Cd2Pd3O8 (#166)
functional: r²SCAN shifted to the HSE06 gap
calculated excess of the optical onset over the energy gap: 0.20 eV
photon energy hν at the 10 per micron onset of direct absorption: 3.32 eV
589 nm absorption coefficient due to k-conserving transitions: 0.00 per μm
limiting efficiency of a 0.5-micrometre-thick solar cell based on the direct absorption spectrum: 6.5 %

Ba2PaAs3 (C2/m)
functional: r²SCAN+rVV10 shifted to the HSE06 gap
calculated excess of the optical onset over the energy gap: 0.11 eV
photon energy hν at the 10 per micron onset of direct absorption: 1.46 eV
589 nm absorption coefficient due to k-conserving transitions: 36 per μm
limiting efficiency of a 0.5-micrometre-thick solar cell based on the direct absorption spectrum: 29.2 %

ordered Cs0.25Rb0.5K0.25Au (#166)
functional: r²SCAN shifted to the HSE06 gap
calculated excess of the optical onset over the energy gap: 1.36 eV
photon energy hν at the 10 per micron onset of direct absorption: 2.14 eV
589 nm absorption coefficient due to k-conserving transitions: 8.7 per μm
limiting efficiency of a 0.5-micrometre-thick solar cell based on the direct absorption spectrum: 2.2 %

LaAu2O4 (#15)
functional: r²SCAN shifted to the HSE06 gap
calculated excess of the optical onset over the energy gap: 0.05 eV
photon energy hν at the 10 per micron onset of direct absorption: 2.04 eV
589 nm absorption coefficient due to k-conserving transitions: 12 per μm
limiting efficiency of a 0.5-micrometre-thick solar cell based on the direct absorption spectrum: 22.5 %

LaTm3S6 (#11)
functional: r²SCAN shifted to the HSE06 gap
remark: 4f levels left out
calculated excess of the optical onset over the energy gap: 0.78 eV
photon energy hν at the 10 per micron onset of direct absorption: 3.74 eV
589 nm absorption coefficient due to k-conserving transitions: 0.029 per μm
limiting efficiency of a 0.5-micrometre-thick solar cell based on the direct absorption spectrum: 8.3 %

LiSbBr6 (#12)
functional: r²SCAN+rVV10 shifted to the HSE06 gap
calculated excess of the optical onset over the energy gap: 0.42 eV
photon energy hν at the 10 per micron onset of direct absorption: 2.49 eV
589 nm absorption coefficient due to k-conserving transitions: 3.4 per μm
limiting efficiency of a 0.5-micrometre-thick solar cell based on the direct absorption spectrum: 19.3 %

Ca2CeH8 (#71)
functional: r²SCAN shifted to the HSE06 gap
calculated excess of the optical onset over the energy gap: 0.14 eV
photon energy hν at the 10 per micron onset of direct absorption: 2.36 eV
589 nm absorption coefficient due to k-conserving transitions: 0.00 per μm
limiting efficiency of a 0.5-micrometre-thick solar cell based on the direct absorption spectrum: 17.2 %

SrTe2 (#140)
functional: r²SCAN+rVV10 shifted to the HSE06 gap
calculated excess of the optical onset over the energy gap: 1.20 eV
photon energy hν at the 10 per micron onset of direct absorption: 2.29 eV
589 nm absorption coefficient due to k-conserving transitions: 1.5 per μm
limiting efficiency of a 0.5-micrometre-thick solar cell based on the direct absorption spectrum: 6.6 %

CoAs2 (#14)
functional: r²SCAN shifted to the HSE06 gap
calculated excess of the optical onset over the energy gap: 0.53 eV
photon energy hν at the 10 per micron onset of direct absorption: 0.99 eV
589 nm absorption coefficient due to k-conserving transitions: 34 per μm
limiting efficiency of a 0.5-micrometre-thick solar cell based on the direct absorption spectrum: 3.2 %

PdPuO4 (#14)
functional: r²SCAN shifted to the HSE06 gap
calculated excess of the optical onset over the energy gap: 0.17 eV
photon energy hν at the 10 per micron onset of direct absorption: 1.97 eV
589 nm absorption coefficient due to k-conserving transitions: 34 per μm
limiting efficiency of a 0.5-micrometre-thick solar cell based on the direct absorption spectrum: 20.9 %

Ag(O2)F (#20)
functional: r²SCAN shifted to the HSE06 gap
calculated excess of the optical onset over the energy gap: 0.12 eV
photon energy hν at the 10 per micron onset of direct absorption: 2.49 eV
589 nm absorption coefficient due to k-conserving transitions: 0.00 per μm
limiting efficiency of a 0.5-micrometre-thick solar cell based on the direct absorption spectrum: 13.0 %

CsP (#19)
functional: r²SCAN+rVV10 shifted to the HSE06 gap
calculated excess of the optical onset over the energy gap: 0.26 eV
photon energy hν at the 10 per micron onset of direct absorption: 2.28 eV
589 nm absorption coefficient due to k-conserving transitions: 8.7 per μm
limiting efficiency of a 0.5-micrometre-thick solar cell based on the direct absorption spectrum: 23.4 %